DFT results

At the r2SCAN+rVV10 level, BaTeF (C2/m) shows a square root of the a-axis mean-square displacement of F at 298 K of 0.120 angstrom, a F rms displacement from equilibrium along b, ⟨u_b²⟩^(1/2), at 298 K of 0.122 angstrom and a root mean square atomic displacement (F, ∥ c, 298 K) of 0.129 angstrom.

At the r2SCAN+U level, SrNiTeO6 (P312) shows a root mean square atomic displacement (O, ∥ c, 298 K) of 0.092 angstrom and an rms displacement of O perpendicular to c at 298 K of 0.082 angstrom.

According to r2SCAN, monoclinic LaYO$_{2}$(O$_{2}$) (Cm) has a square root of the a-axis mean-square displacement of La at 298 K of 0.065 angstrom, a La rms displacement from equilibrium along b, ⟨u_b²⟩^(1/2), at 298 K of 0.065 angstrom, a root mean square atomic displacement (La, ∥ c, 298 K) of 0.068 angstrom, a square root of the a-axis mean-square displacement of Y at 298 K of 0.071 angstrom, an Y rms displacement from equilibrium along b, ⟨u_b²⟩^(1/2), at 298 K of 0.070 angstrom and a root mean square atomic displacement (Y, ∥ c, 298 K) of 0.063 angstrom.

According to r2SCAN+rVV10, tetragonal BiGaAlSe$_{4}$ (P4/nnc) has a root mean square atomic displacement (Se, ∥ c, 298 K) of 0.104 angstrom and an rms displacement of Se perpendicular to c at 298 K of 0.113 angstrom.